amorphous Si38Al33Hf29 oxide by r2SCAN+rVV10 (remark: a learned potential made the glass; this method failed its lab check; its conductivities tend to be low) -> vibrational thermal conductivity at 600 K in the Allen–Feldman model 0.953 W/m-K
Ca4LaO(BO3)3 (Cm) by HSE06+D3 -> incompressibility 107 GPa